{"formula": "MoSi2-type AlAu2", "sg": "I4/mmm", "xc": "HISS", "unit cell volume (6 atoms) [Å³]": 97.75}
{"formula": "L12 TbTl3", "xc": "DFT-PBEsol", "remark": "not the ground state", "unit cell volume [Å³]": 102.7, "number of atoms in the cell": 4}
{"formula": "SrEuI2F2", "sg": "P4mm, No. 99", "xc": "r2SCAN+rVV10", "unit cell volume [Å³]": 156.4, "number of formula units Z": 1}
{"formula": "CuAgCdSnSTe3", "sg": "P1", "xc": "PET-OMat-S (machine-learned potential)", "unit cell volume [Å³]": 241.8, "number of atoms in the cell": 8}
{"formula": "Heusler Ni2TaAl", "xc": "revPBE", "unit cell volume (16 atoms) [Å³]": 217.8}
{"formula": "Mg2Zr2NiPdIn2", "sg": "P-4m2, No. 115", "xc": "DFT-PBEsol", "unit cell volume [Å³]": 147.1, "number of formula units Z": 1}
{"formula": "α-PbO2-type stannic oxide", "sg": "Pbcn, No. 60", "xc": "PET-OMat-S (machine-learned potential)", "unit cell volume [Å³]": 148.5, "number of atoms in the cell": 12}
{"formula": "MgCoIr", "sg": "Imma", "xc": "DFT-r2SCAN", "unit cell volume (12 atoms) [Å³]": 177.7}
{"formula": "Ti2NbB6", "sg": "P6/mmm, No. 191", "xc": "DFT-r2SCAN", "unit cell volume (Z = 1) [Å³]": 78.84}
{"formula": "BaPt5", "sg": "P6/mmm, No. 191", "xc": "DFT-PBE", "unit cell volume [Å³]": 118.4, "number of atoms in the cell": 6, "volume per atom [Å³]": 19.73}
{"formula": "MgGd2TiO6", "sg": "P2_1/c, No. 14", "xc": "PBE+U", "unit cell volume [Å³]": 237.2, "number of atoms in the cell": 20}
{"formula": "Sr7CaZr8O24", "sg": "Pm-3m, No. 221", "xc": "DFT-PBE", "unit cell volume [Å³]": 580.2, "number of formula units Z": 1}
{"formula": "Sc6TeO12", "sg": "R-3, No. 148", "xc": "DFT-HSE06", "unit cell volume (hexagonal axes) [Å³]": 645.5, "number of atoms in the cell": 57}
{"formula": "Sr2AgSn3", "sg": "Cm, No. 8", "xc": "MACE-MPA-0 (machine-learned potential)", "unit cell volume [Å³]": 354.1, "number of atoms in the cell": 12}
{"formula": "WNiP", "sg": "P-62m, No. 189", "xc": "DFT-r2SCAN", "unit cell volume (Z = 3) [Å³]": 109.4}
{"formula": "Pd3Ag3Sn2", "sg": "Pmm2, No. 25", "xc": "MACE-MPA-0 (machine-learned potential)", "unit cell volume (8 atoms) [Å³]": 142.4}
{"formula": "TaRhCo4", "sg": "F-43m, No. 216", "xc": "DFT-PBEsol", "unit cell volume [Å³]": 287.9, "number of atoms in the cell": 24}
{"formula": "Ca2SrSnF8", "sg": "P4mm", "xc": "PET-MAD-S 1.6+D3(BJ) (machine-learned potential)", "unit cell volume (Z = 1) [Å³]": 177.3}
{"formula": "RuGaAl", "sg": "Fdd2, No. 43", "xc": "DFT-HSE06", "unit cell volume [Å³]": 329.3, "number of formula units Z": 8, "volume per atom [Å³]": 13.72}
{"formula": "PdCuSnBi", "sg": "P3m1, No. 156", "xc": "DFT-PBEsol", "unit cell volume [Å³]": 81.20, "number of atoms in the cell": 4}
{"formula": "Pb2C", "sg": "Imma, No. 74", "xc": "PET-MAD-S 1.6 (machine-learned potential)", "unit cell volume (Z = 4) [Å³]": 297.0}
{"formula": "Fe8Co2Si", "sg": "R-3m, No. 166", "xc": "DFT-r2SCAN", "unit cell volume (hexagonal axes, 33 atoms) [Å³]": 373.6}
{"formula": "Fe3Pd4Ni", "sg": "I4/mmm, No. 139", "xc": "DFT-PBEsol", "unit cell volume (Z = 2) [Å³]": 209.3}
{"formula": "YZr2Te3", "sg": "Cm, No. 8", "xc": "r2SCAN+rVV10", "unit cell volume [Å³]": 615.1, "number of atoms in the cell": 24}